First-principles data

Q: What does PET-MAD-S 1.6 (machine-learned potential) give for RuCuAl (No. 129)?
A: The min. optical phonon freq. at Γ (imag. as negative) is 123.3 cm^-1.

Task: estimate the GGA-PBEsol result for Ti2PtN (No. 166).
Answer: min. optical phonon freq. at Γ (imag. as negative) 105.6 cm^-1, phonon-limited basal-plane resistivity at 300 K 17.30 uOhm cm, c-axis ρ_e-ph at 300 K 73.49 uOhm cm, total EPC strength λ 0.381 and electron mean free path at 300 K 5.841 nm